Sc₆TaO₁₂ (R-3) by HSE03 (remark: doubtful: the average over energy may be far from the value at the Fermi level itself, and can even change the other way) => DOS near E_F (about ±0.4 eV) 0.494 states/eV per atom
Hf₂CrMn₃ (R-3m) by DFT (LDA) => DOS near E_F (about ±0.4 eV) 1.182 states/eV per atom, degree of spin polarisation around E_F 11.43 %, largest local magnetic moment (spin contribution) 0.558 Bohr magnetons
CoCuAl₂ (Fm-3m), Zn atom occupying a Cu lattice site (Zn_Cu), substituted fraction x = 1/8 by DFT-HSE06 => DOS near E_F (about ±0.4 eV) 0.378 states/eV per atom
HfZrPtTe6 (P3m1), neutral Zr vacancy, 36-atom cell by rVV10 => DOS near E_F (about ±0.4 eV) 0.404 states/eV per atom
Ti2GaC MAX phase (P63/mmc), Sc substituting for Ti, 1 in 16 by MS-PBEl => DOS near E_F (about ±0.4 eV) 0.377 states/eV per atom
AlW2Ti (Imm2) by vdW-DF => DOS near E_F (about ±0.4 eV) 0.709 states/eV per atom
CuAl (P2/m) by MS-B86bl => DOS near E_F (about ±0.4 eV) 0.264 states/eV per atom
ZrTiAu₆ (C2/m), neutral Ti-on-Au antisite defect (Ti_Au) (next to 8 Au, 2 Ti and 2 Zr), calculated in a cell of 32 atoms by vdW-DF-C09 => DOS near E_F (about ±0.4 eV) 0.729 states/eV per atom